Sr<sub>2</sub>HfTiO<sub>6</sub> (I4/m) by GGA-PBEsol → unit cell volume 252.2 Å³, number of formula units Z 2
SrMoPO2 (P4/mmm) by r²SCAN → unit cell volume 78.33 Å³, number of atoms in the cell 5, volume per atom 15.67 Å³
SbBSe (R-3m) by r2SCAN+rVV10 → volume of the unit cell (hexagonal axes, Z = 6) 343.5 Å³
Fe<sub>2</sub>Ir<sub>4</sub>GaAl (P4/mmm) by r²SCAN → unit cell volume 108.9 Å³, number of formula units Z 1
Cd<sub>2</sub>SeTe (I-42d) by GGA-PBEsol → volume of the unit cell 497.4 Å³, number of formula units Z 4
SnGe2Si5 (R3m) by GFN1-xTB (tight binding) → unit-cell volume (hexagonal axes, 24 atoms) 566.2 Å³
LuInGa2O6 (Cm) by GGA-PBE → conventional cell volume 249.2 Å³, number of formula units Z 2
CuGeS2 (C2/m) by r²SCAN → conventional cell volume (16 atoms) 329.4 Å³